Crystal  Space group  Method  Remark  Result
ordered Sb2Se2.5S0.5  #166  r2SCAN+rVV10  -  unit cell volume (hexagonal axes, 30 atoms) 800.1 Å³
IrGe2  #64  r²SCAN  -  volume of the conventional unit cell 394.1 Å³; number of formula units Z 8
NiNaKF6  #216  MS2  -  volume of the conventional unit cell 482.2 Å³; number of formula units Z 4
AlGa2P3  #44  PET-MAD-S 1.6+D3(BJ) (machine-learned potential)  -  unit-cell volume (Z = 2) 240.6 Å³
fcc Fe  -  GGA-PBE  not the ground state; doubtful  unit cell volume (4 atoms) 42.78 Å³; volume per atom 10.69 Å³
InLaRb2O4  #10  GGA-PBEsol  -  unit-cell volume 138.7 Å³; number of formula units Z 1
BaSiH6  Fm-3m  r²SCAN  -  cell volume (32 atoms) 553.0 Å³
SnO  Pmn21  MACE-MPA-0+D3(BJ) (machine-learned potential)  -  cell volume V 75.78 Å³; number of atoms in the cell 4
A15 Nb3Si  -  PET-OMat-S (machine-learned potential)  -  unit cell volume (Z = 2) 134.8 Å³; volume per atom 16.85 Å³
PbSrF4  #129  PET-MAD-S 1.6+D3(BJ) (machine-learned potential)  -  volume of the unit cell 191.9 Å³; number of formula units Z 2
Bi2BaO4  #12  r²SCAN  -  unit cell volume (Z = 2) 240.9 Å³
MoNb2O3  #123  GGA-PBEsol  -  unit cell volume (Z = 2) 143.5 Å³